First-principles data

Mg2Si2P3Sb (C2) by MS1 → volume of the conventional unit cell 367.4 Å³, number of formula units Z 2, volume per atom 22.96 Å³
Pd4CoNi4 (I4/mmm) by SevenNet-0 (machine-learned potential) → volume of the conventional unit cell 233.7 Å³, number of atoms in the cell 18
HfBi2 (P-3m1) by r²SCAN+D4 → volume of the conventional unit cell 86.58 Å³, number of formula units Z 1
caesium thorate (Cs2ThO3) (C2/m) by r²SCAN+rVV10 → volume of the conventional unit cell 528.7 Å³, number of atoms in the cell 24, volume per atom 22.03 Å³
PbTi2GeO6 (P4mm) by LAK → volume of the conventional unit cell 138.4 Å³, number of atoms in the cell 10
MgSc2Pd3 (P4/mmm) by r2SCAN meta-GGA → volume of the conventional unit cell (Z = 1) 103.3 Å³
Cs2OsO2Br4 (C2/m) by BEEF-vdW → volume of the conventional unit cell 638.9 Å³, number of formula units Z 2, volume per atom 35.50 Å³
CaCd2GaAl (C2) by DFT (PBEsol) → volume of the conventional unit cell (Z = 2) 217.3 Å³, volume per atom 21.73 Å³